Lu4AsS3 (I4/mmm) | r²SCAN | visible light transmission (VLT) through a 10 nm film 83 % | hyperbolic bandwidth 0.00 eV | average interband ε₂ between 800 and 2500 nm 3.5
ordered Na0.5Li1.5HgO2 (Pm), (10-1)-oriented surface | r²SCAN | surface energy per unit area 0.4 J m⁻²
Ba2Ga2SiO7 (P21) | r²SCAN | effective hole mass parallel to b 2.9 mₑ
C3S2Cl4 (P21/c) | HSE06 | computed band gap E_g 2.7 eV
La6RuIr2 (P21/c) | r²SCAN | closest La–Ru contact distance 2.75 Å | closest La–Ir contact distance 2.86 Å
Sr3Mg7Ge4 (C2/m) | r²SCAN | stiffness coefficient c11 102 GPa | stiffness coefficient c12 19.7 GPa | stiffness coefficient c13 14.6 GPa | stiffness coefficient c22 99.9 GPa | stiffness coefficient c23 31.3 GPa | stiffness coefficient c33 76.8 GPa
La3In2 (P4/mbm) | r²SCAN | La-5d N(E_F) per eV per La atom 1.05 | La-4f N(E_F) per eV per La atom 0.091 | In-5s N(E_F) per eV per In atom 0.016 | In-5p N(E_F) per eV per In atom 0.65
cadmium oxide (I4/mcm) | r²SCAN | closest Cd–O contact distance 2.19 Å
SrCu5P3 (Cmcm) | r²SCAN | volume 15 Å^3/atom
CuMg4V2O10 (C2/m) | HSE06 (remark: the magnetic order is undecided) | maximum local magnetic moment 0.72 μB | magnetization 0.03 T | energy of the lowest non-ferromagnetic order relative to the ferromagnetic state 8 meV per magnetic atom
CaAu4Al8Si (I4/mmm) | r²SCAN | L* (CIELAB colour) 67 | CIE 1976 a* coordinate 2 | colour coordinate b* -9 | chroma C* 9
Nb3Rh3Pd2 (Immm) | r²SCAN (remark: metallic, and in good metals electrons carry most of the heat) | ratio of bulk to shear moduli (K/G) 2.76 | speed of sound (longitudinal) 5.61 km/s | shear sound velocity 2.77 km/s | average sound velocity 3.11 km/s | θ_Debye 373 K | κ_ph,min 1.0 W/(m·K)
Cs3CuMgSF4 (P21/m) | HSE06 | computed band gap E_g 3.2 eV
Rh2GaSn (P4/mmm) | r²SCAN | volume 15 Å^3/atom
Tl2Sc2NpS6 (C2/m) | r2SCAN+rVV10 | magnitude of the Np spin magnetic moment with spin-orbit coupling 2.75 μB
ordered Sn0.5Ge0.5 (P63/mmc), (0001)-oriented surface, 14.1 Å thick hydrogen-passivated film | LDA | surface IP 4.3 eV